First-principles data

r2SCAN meta-GGA predicts that cubic VGaF3 (Pm-3m) has a unit cell volume (5 atoms) of 69.73 Å³.